Computed values

r²SCAN predicts that AgAu5 (space group P4/mmm) has an absorption cross section per unit volume of a small sphere in water from 400 to 700 nm of 34 μm²/μm³ and an absorption cross section per unit volume of a small sphere in water from 700 to 1350 nm of 0.63 μm²/μm³.
r²SCAN predicts that CaLaIn2 (space group No. 123) has an absorption cross section per unit volume of a small sphere in water from 400 to 700 nm of 18 μm²/μm³ and an absorption cross section per unit volume of a small sphere in water from 700 to 1350 nm of 4.7 μm²/μm³.
r²SCAN predicts that CoGaSn (space group No. 216) has an absorption cross section per unit volume of a small sphere in water from 400 to 700 nm of 13 μm²/μm³ and an absorption cross section per unit volume of a small sphere in water from 700 to 1350 nm of 7.7 μm²/μm³.
r²SCAN gives CaLaNi2In4 (space group No. 38) an absorption cross section per unit volume of a small sphere in water from 400 to 700 nm of 15 μm²/μm³ and an absorption cross section per unit volume of a small sphere in water from 700 to 1350 nm of 6.2 μm²/μm³.
r2SCAN+rVV10 gives SrCaY2Se4 (space group No. 10) an absorption cross section per unit volume of a small sphere in water from 400 to 700 nm of 11 μm²/μm³ and an absorption cross section per unit volume of a small sphere in water from 700 to 1350 nm of 34 μm²/μm³.
r2SCAN+U gives Cu2TaF8 (space group No. 164) an absorption cross section per unit volume of a small sphere in water from 400 to 700 nm of 1.0 μm²/μm³ and an absorption cross section per unit volume of a small sphere in water from 700 to 1350 nm of 5.2 μm²/μm³.
r²SCAN gives MoNi2Pd (space group No. 47) an absorption cross section per unit volume of a small sphere in water from 400 to 700 nm of 7.9 μm²/μm³ and an absorption cross section per unit volume of a small sphere in water from 700 to 1350 nm of 3.1 μm²/μm³.
r²SCAN predicts that Sr2PdPt3In4 (space group No. 115) has an absorption cross section per unit volume of a small sphere in water from 400 to 700 nm of 29 μm²/μm³ and an absorption cross section per unit volume of a small sphere in water from 700 to 1350 nm of 5.1 μm²/μm³.
r2SCAN+rVV10 gives Rb4CePa3S12 (space group No. 229) an absorption cross section per unit volume of a small sphere in water from 400 to 700 nm of 9.5 μm²/μm³ and an absorption cross section per unit volume of a small sphere in water from 700 to 1350 nm of 2.5 μm²/μm³.
r2SCAN+rVV10 predicts that KRhP (space group P4/nmm) has an absorption cross section per unit volume of a small sphere in water from 400 to 700 nm of 19 μm²/μm³ and an absorption cross section per unit volume of a small sphere in water from 700 to 1350 nm of 15 μm²/μm³.
r²SCAN gives ZrNi2Rh (space group No. 123) an absorption cross section per unit volume of a small sphere in water from 400 to 700 nm of 7.0 μm²/μm³ and an absorption cross section per unit volume of a small sphere in water from 700 to 1350 nm of 2.9 μm²/μm³.
r²SCAN predicts that Y2CoAl8 (space group P4/mmm) has an absorption cross section per unit volume of a small sphere in water from 400 to 700 nm of 11 μm²/μm³ and an absorption cross section per unit volume of a small sphere in water from 700 to 1350 nm of 5.1 μm²/μm³.